First-principles data

We ran r2SCAN+rVV10 on hexagonal O12 Se2 Tl1 V3 (space group P6_3, hexagonal) (evaluated at temperature T = 300 K) and found that its frequency below which heat is carried in 100 nm grains (50%) is 120 cm-1 and its frequency below which heat is carried in 100 nm grains (90%) is 312 cm-1.
We ran r²SCAN on tetragonal Ca1 Mg2 Mn1 Se4 (space group I4/mmm, tetragonal) and found that its mean phonon frequency (Ca) is 202 cm-1, its mean phonon frequency (Mg) is 172 cm-1, its mean phonon frequency (Mn) is 120 cm-1 and its mean phonon frequency (Se) is 128 cm-1.
When monoclinic Al2 Ga1 In3 P1 Sb5 (space group Cm, monoclinic) is calculated with PBEsol, the median energy of the optical transitions is 2.857 eV.
When SrMg9Pd2 (space group I41/amd) is calculated with r²SCAN, the field gradient Vzz (Sr) is -1.22 ×10²¹ V/m², the field gradient's asymmetry (Sr) is 0.00, the quadrupole coupling size (Sr) is 9.00 MHz, the highest NQR line (Sr) is 1.50 MHz, the field gradient Vzz (Pd) is -2.07 ×10²¹ V/m² and the field gradient's asymmetry (Pd) is 0.10.
We ran r2SCAN+rVV10 with HSE06 band edges on a cesium dichloroiodide (01-12) [R-3m]/molybdenum ditelluride (0001) [P6_3/mmc] stack and found that its valence offset (film less substrate) is -1.66 eV and its conduction offset (film less substrate) is 0.341 eV.
When monoclinic Nb1 S4 V1 (space group Pm, monoclinic) is calculated with r2SCAN+rVV10, the largest spin moment within a sphere is 1.13 μB.
We ran SCAN on Be2ZnCdS4 (space group Pc) (remark: doubtful: it includes the strain energy of another functional's geometry) and found that its energy of formation is -1.04 eV/atom.
When electrons in zinc-blende InP (space group F-43m) is calculated with PBEsol on HSE06 bands, the highest phonon energy is 42 meV.
When C24H23BrO3 (space group P1) is calculated with r2SCAN+rVV10, the elastic constant (C45) is -2.5 GPa, the elastic constant (C46) is -1.0 GPa and the elastic constant (C56) is 0.7 GPa.
We ran r2SCAN+U and HSE06 on tetragonal Ir1 O12 Sr4 Ti3 (space group P4/m, tetragonal) and found that its electronic permittivity is 5.81, its ionic permittivity is 73.8, its refractive index is 2.41, its birefringence is 0.120, its reflectance below the gap is 0.171 and its electronic polarisability is 35.3 Å³ per formula unit.
When orthorhombic Co1 Ir1 (space group Pnma, orthorhombic) is calculated with r²SCAN, the bulk modulus is 268 GPa.
When ZnCdAl2Cl8 (space group P1) is calculated with SevenNet-l3i5+D3(BJ) (machine-learned potential), the lowest optical phonon at the zone centre (negative if imaginary) is 32.33 cm⁻¹.
We ran r2SCAN+rVV10 shifted to the HSE06 gap on rhombohedral Bi1 Cl8 Tl1 Zn2 (space group R-3, rhombohedral) and found that its refractive index at long wavelengths is 1.97, its electronic permittivity is 3.88, its refractive index at 589 nm is 2.03, its birefringence at long wavelengths is 0.010, its birefringence at 589 nm is 0.011 and its Abbe number is 23.
When KPuN2 (space group R-3m) is calculated with r²SCAN, the electrons per atom (filled shells, K 3p) is 6.0, the band centre from the Fermi level (filled shells, K 3p) is -14.89 eV, the electrons per atom (filled shells, Pu 6d) is 1.7, the band centre from the Fermi level (filled shells, Pu 6d) is -3.16 eV, the electrons per atom (filled shells, Pu 5f) is 4.9 and the band centre from the Fermi level (filled shells, Pu 5f) is -1.76 eV.
When rhombohedral Fe1 In2 O6 Sc1 (space group R3, rhombohedral) (evaluated at temperature T = 600 K) is calculated with r2SCAN+U, the median free path (heat carriers) is 37 nm, the median speed (heat carriers) is 3.4 km/s and the median lifetime (heat carriers) is 8.7 ps.
When conduction electrons in orthorhombic Ca2 Ge1 Se3 (space group Immm, orthorhombic) is calculated with HSE06 + spin-orbit coupling, the highest power factor over relaxation time (300 K) is 23 ×10¹⁰ W/(m K² s), the highest power factor over relaxation time (600 K) is 54 ×10¹⁰ W/(m K² s) and the highest power factor over relaxation time (900 K) is 93 ×10¹⁰ W/(m K² s).
When tetragonal Ca4 Ge1 Se5 (space group I4, tetragonal) is calculated with r2SCAN+rVV10, the bulk over shear modulus is 1.52, the longitudinal sound speed is 4.86 km/s, the transverse sound speed is 2.88 km/s, the mean sound speed is 3.19 km/s, the Debye temperature is 323 K and the minimum lattice thermal conductivity is 0.68 W/(m K).
When tetragonal Ag1 In2 P1 Se2 (space group I-4m2, tetragonal) is calculated with HSE06, the calculated least direct gap is 0.86 eV and the calculated band gap with spin-orbit coupling is 0.81 eV.
When CuAu6Ga2 (space group C2/m) is calculated with r²SCAN, the plasma frequency is 7.15 eV, the rms Fermi velocity is 10.6 ×10⁵ m/s, the resistivity times mean free path is 10.6 ×10⁻¹⁶ Ω m², the lowest plasma frequency is 6.89 eV, the highest plasma frequency is 7.41 eV and the resistivity times mean free path along best axis is 9.86 ×10⁻¹⁶ Ω m².
We ran PET-OMat-S (machine-learned potential) on monoclinic Hg2 Mg1 S3 (space group Cc, monoclinic) and found that its bulk modulus is 51 GPa.
When monoclinic F5 V1 Y1 (space group C2/c, monoclinic) is calculated with r2SCAN+U shifted to the HSE06 gap, the refractive index at long wavelengths is 1.49, the electronic permittivity is 2.22, the refractive index at 589 nm is 1.50, the birefringence at long wavelengths is 0.040, the birefringence at 589 nm is 0.046 and the Abbe number is 55.
We ran SevenNet-0 (machine-learned potential) on rhombohedral As1 Li2 Nb1 O6 (space group R-3, rhombohedral) and found that its lowest optical phonon at the zone centre (negative if imaginary) is 106.6 cm⁻¹.
When triclinic Br5 Ca1 Cl1 V1 (space group P1, triclinic) is calculated with r2SCAN+rVV10, the lowest optical phonon at the zone centre (negative if imaginary) is 24.15 cm⁻¹.
We ran r²SCAN on La2Rh3Ir (space group R-3m) and found that its reflectance (450 nm) is 52 %, its reflectance (550 nm) is 60 %, its reflectance (633 nm) is 67 % and its reflectance (650 nm) is 68 %.
We ran BLYP on rhombohedral MgSiO3 (magnesium metasilicate) (space group R32, rhombohedral) (6 GPa) and found that its calculated smallest direct gap is 5.941 eV. In the lab, MgSiO3 (enstatite, Pbca) at ambient pressure shows a band gap of 8.8 eV (300 K, normal-incidence specular reflectance).
We ran r²SCAN on Li2SnGeS4 (space group I-42m) and found that its hole mass (harmonic mean over directions) is 0.747 m_e.
We ran r2SCAN+rVV10 on Sn(100) on LaScO3(100) (orthorhombic perovskite structure) and found that its spacing is 2.11 Å.
We ran HSE06 on orthorhombic SrPuO3 (strontium plutonate) (space group Imma, orthorhombic) and found that its calculated least direct gap is 3.09 eV.
When AgAlGeO4 (space group I-4) (at 600 K) is calculated with r²SCAN, the frequency below which heat is carried (50%) is 49 cm-1 and the frequency below which heat is carried (90%) is 290 cm-1.
When the Zr–Zn complex (ZrAl–ZnAl) in alpha-alumina is calculated with PBE0, the transition level above valence band (+2/+1) is 0.49 eV, the transition level above valence band (+1/0) is 0.95 eV and the transition level above valence band (0/-1) is 7.02 eV.
We ran r²SCAN on tetragonal Fe4 Si7 Ta4 (space group I4/mmm, tetragonal) and found that its bulk modulus is 208 GPa.
We ran PBEsol on trigonal Cu3 Rb1 Se1 Te1 (space group P3m1, trigonal) and found that its energy of formation is -0.27 eV/atom.